Computed values

Crystal; Symmetry; Case; Theory; Result
YSc3; No. 44; -; DFT-r2SCAN; "main component Vzz of the EFG tensor at Y 1.05 ×10²¹ V/m²; Y-site field-gradient asymmetry parameter 0.61"
hexagonal sodium bismuthide; No. 194; electrons; HSE06 + SOC; 300 K Seebeck coefficient when doped to 1e+19 carriers per cubic centimeter -60 μV K⁻¹